First-principles data

Cu4 Ge1 S6 Sn1 (#1), 1/1 SL by HSE06 -> calculated energy gap 0.9 eV